Mo2Ti3Hf2N7 (space group No. 160) | r2SCAN+rVV10 | cell volume V (hexagonal axes, 42 atoms): 428.2 Å³
ZnAs2Te (space group No. 160) | rev-vdW-DF2 | cell volume V (hexagonal axes, 12 atoms): 305.4 Å³